Calculated properties

r2SCANh run on MnIn7As8S32 (space group I-4) finished: cell volume V = 2512 Å³, number of atoms in the cell = 96
DFT-PBEsol run on TaW2MoP4 (space group P-6m2) finished: cell volume V (Z = 1) = 116.1 Å³
MACE-MPA-0 (machine-learned potential) run on Rh5GaP (space group P4/mmm) finished: cell volume V = 99.61 Å³, number of atoms in the cell = 7
DFT-r2SCAN run on Mn3FeP2 (space group Pmc2_1) finished: cell volume V = 145.6 Å³, number of atoms in the cell = 12, volume per atom = 12.13 Å³
DFT-PBEsol run on Ta2V3Mn (space group R-3m) finished: cell volume V (hexagonal axes, Z = 3) = 254.6 Å³, volume per atom = 14.14 Å³
DFT-r2SCAN run on Ag4SO (space group P-43m) finished: cell volume V = 129.4 Å³, number of formula units Z = 1
DFT-PBE run on SnSi2Ge3 (space group P3m1) finished: cell volume V (Z = 1) = 148.3 Å³
r2SCAN+SOC run on Rb2TlInBr4 (space group P2/m) finished: cell volume V (8 atoms) = 313.5 Å³
DFT-r2SCAN run on SrNi2Ge (space group P63/mmc) finished: cell volume V (8 atoms) = 152.2 Å³, volume per atom = 19.03 Å³
r2SCANh run on Hg3Se2Te (space group Cm) finished: cell volume V = 374.1 Å³, number of atoms in the cell = 12, volume per atom = 31.18 Å³
DFT-PBEsol run on ordered Cd0.5Zn0.5Se (space group P-4m2) finished: cell volume V (4 atoms) = 100.2 Å³
DFT-PBEsol run on TaCoSi (space group Pnma) finished: cell volume V = 155.4 Å³, number of atoms in the cell = 12
vdW-DF-cx run on LuAuOSe (space group Cmme) finished: cell volume V (Z = 4) = 285.1 Å³
DFT-r2SCAN run on Pb3CdSe4 (space group P4/mmm) finished: cell volume V (8 atoms) = 224.5 Å³
r2SCAN+D4 run on RbCuO (space group Cmcm) finished: cell volume V (12 atoms) = 278.3 Å³
DFT-r2SCAN run on Li2Pd3As2O12 (space group P-1) finished: cell volume V = 211.8 Å³, number of formula units Z = 1
DFT-r2SCAN run on Mg2HfZrO6 (space group P4/mmm) finished: cell volume V = 134.6 Å³, number of formula units Z = 1
DFT-PBEsol run on Mg2AgInS4 (space group I-42m) finished: cell volume V (Z = 2) = 370.6 Å³
PET-OMAD-S (machine-learned potential) run on GaAl2PAs2 (space group P3m1) finished: cell volume V = 131.9 Å³, number of formula units Z = 1, volume per atom = 21.98 Å³
DFT-PBEsol run on YFeC (space group P42/mmc) finished: cell volume V (6 atoms) = 89.46 Å³
DFT-r2SCAN run on Zr3Cu4Si4 (space group Immm) finished: cell volume V = 326.7 Å³, number of formula units Z = 2, volume per atom = 14.85 Å³
DFT-r2SCAN run on La4NiGa (space group P2_1/m) finished: cell volume V = 360.0 Å³, number of formula units Z = 2
DFT-HSE06 run on AlLaCu (space group P4/nmm) finished: cell volume V (Z = 2) = 132.6 Å³
SCAN run on CaRhSi (space group P4/nmm) finished: cell volume V (Z = 2) = 116.4 Å³
BEEF-vdW run on ScAuLiAl (space group F-43m) finished: cell volume V (Z = 4) = 269.0 Å³
r2SCAN+rVV10 run on Mg30HgZnSe32 (space group Pm-3m) finished: cell volume V (Z = 1) = 1299 Å³, volume per atom = 20.30 Å³
DFT-HSE06 run on Cu2GeO3 (space group P6_3/mmc) finished: cell volume V = 845.3 Å³, number of formula units Z = 6
DFT-PBEsol run on CoAuInSb (space group P-1) finished: cell volume V = 308.3 Å³, number of atoms in the cell = 16, volume per atom = 19.27 Å³
DFT-r2SCAN run on V2Fe2Co (space group Cmc2_1) finished: cell volume V (20 atoms) = 241.0 Å³, volume per atom = 12.05 Å³
r2SCAN+rVV10 run on BaCuAs (space group P2_13) finished: cell volume V = 295.7 Å³, number of formula units Z = 4, volume per atom = 24.64 Å³
DFT-PBEsol run on KNb3O6F3 (space group C2) finished: cell volume V = 376.2 Å³, number of formula units Z = 2, volume per atom = 14.47 Å³
DFT-r2SCAN run on CsAuBr2 (space group C2/m) finished: cell volume V (8 atoms) = 453.0 Å³, volume per atom = 56.62 Å³